First-principles data

- Ca5Y2Ge2Si8 [Amm2]: DFT-r2SCAN D_calc 3.40 g/cm3, energy relative to competing phases 42 meV/atom, crystal binding energy relative to isolated atoms 4.33 eV atom⁻¹, electronic DOS g(EF) 0.38 per eV per atom
- Ni3CuO4 [Cmmm]: DFT-r2SCAN (remark: the magnetic order is undecided) highest magnetic moment on any atom 1.57 Bohr magnetons, μ0M 0.00 T, ferromagnetic stabilization energy relative to the lowest competing magnetic order -78 meV per magnetic atom
- VSr3HO4 [Pmmm]: DFT-r2SCAN net magnetic moment μ 0.00 μ_B/atom
- NiAs-type TiAs [P6_3/mmc]: WC+SOC density of states within about 0.2 eV of the Fermi energy 0.823 states/eV per atom
- Sb2Se2Te [R3m], two-dimensional structure, layer count 3: PBE+D3(BJ) cleavage energy 0.49 J m⁻²
- ordered InP0.5As0.5 [R3m], (11-20) surface plane, 6.3 Å thin film: DFT-PBEsol E_vac − E_VBM 5.07 eV
- CsLiBe2As2 [P-3m1]: r2SCAN+rVV10 volume per atom 20.3 Å³/atom
- BePd [Pm-3m], lattice parameters set to PdCu values: DFT-PBEsol average nearest-neighbor distance 2.565 Å, average distance from the Be site to its 8 nearest neighbors 2.565 Å
- Y2CaSrO5 [Cmcm]: DFT-PBE volume per atom 15.0 Å³/atom
- BiLiSe2 [P4/mmm]: r2SCAN+rVV10 E_form -0.74 eV atom⁻¹
- TaAlO4 [Cmc2_1]: DFT-PBEsol a-axis length 3.624 Å, b-axis length 15.95 Å, unit cell dimension c 4.927 Å, D_calc 6.342 g/cm3, average nearest-neighbor distance 1.841 Å, minimum first-shell distance around Al 1.798 Å; vs measured: TaAlO4 (alumotantite, Pbcn): density 7.47 g/cm³
- SnPa3B [Pm-3m]: r2SCAN+rVV10 E_form -0.18 eV atom⁻¹